DFT-PBE run on zinc-blende CdTe finished: cell volume (8 atoms) = 291.9 Å³
DFT-PBEsol run on Ti2SnB2 (space group P-6m2) finished: cell volume (Z = 1) = 62.80 Å³